Sc3Zr2Al (Cmmm) by r2SCAN meta-GGA -> volume-specific absorption cross-section σ_abs/V of a small sphere in H₂O (400–700 nm) 18 μm²/μm³, volume-specific absorption cross-section σ_abs/V of a small sphere in H₂O (700–1350 nm) 4.2 μm²/μm³
VCrMnRu (#216) by r2SCAN meta-GGA -> volume-specific absorption cross-section σ_abs/V of a small sphere in H₂O (400–700 nm) 7.8 μm²/μm³, volume-specific absorption cross-section σ_abs/V of a small sphere in H₂O (700–1350 nm) 3.3 μm²/μm³
SrAuZn (#12) by r2SCAN meta-GGA -> volume-specific absorption cross-section σ_abs/V of a small sphere in H₂O (400–700 nm) 22 μm²/μm³, volume-specific absorption cross-section σ_abs/V of a small sphere in H₂O (700–1350 nm) 7.4 μm²/μm³
La2MgFeC (P4/mmm) by r2SCAN meta-GGA -> volume-specific absorption cross-section σ_abs/V of a small sphere in H₂O (400–700 nm) 19 μm²/μm³, volume-specific absorption cross-section σ_abs/V of a small sphere in H₂O (700–1350 nm) 6.5 μm²/μm³